DFT results

According to r²SCAN+rVV10, from the optical spectrum, Sc₆O (P-31m) has a Drude plasma energy ħω_p of 1.64 eV.